DFT results

r2SCAN meta-GGA predicts that Ca3ZrTa3N8 [R-3m] has a CIELAB lightness L* of 57, a CIE a* of -2, a CIELAB b* of -13 and a chroma C* of 13. r2SCAN meta-GGA predicts that MoNi [Cmcm] has a CIELAB lightness L* of 84, a CIE a* of 1, a CIELAB b* of -1 and a chroma C* of 1. r2SCAN meta-GGA gives VMnRuGa [F-43m] a CIELAB lightness L* of 80, a CIE a* of 2, a CIELAB b* of 2 and a chroma C* of 3. r2SCAN meta-GGA gives HoIr [Pm-3m] a CIELAB lightness L* of 80, a CIE a* of -1, a CIELAB b* of 30 and a chroma C* of 31. r2SCAN meta-GGA gives ScRu4Ge3 [I4/mmm] a CIELAB lightness L* of 74, a CIE a* of 0.00, a CIELAB b* of -1 and a chroma C* of 1. r2SCAN meta-GGA gives Sr2Zn4Ga3Ge [P-4m2] a CIELAB lightness L* of 77, a CIE a* of -5, a CIELAB b* of 0.00 and a chroma C* of 5. r2SCAN meta-GGA predicts that SrBeAs2 [Fmm2] has a CIELAB lightness L* of 66, a CIE a* of -3, a CIELAB b* of 6 and a chroma C* of 7. r2SCAN meta-GGA predicts that La8MgAl7O24 [Pm-3m] has a CIELAB lightness L* of 41, a CIE a* of -2, a CIELAB b* of -2 and a chroma C* of 2.